DFT results

HZO (Pc), W on the Hf site neighboring Mg on the Hf site, an ordered alloy by HSE06 (remark: some electrons of Mg_Hf–W_Hf(-5) may be the host's own; Mg_Hf–W_Hf(-5) may not be converged) → metastable (4-/5-) level relative to the valence band maximum 5.24 eV, metastable (4-/5-) level's depth below the conduction band minimum 0.34 eV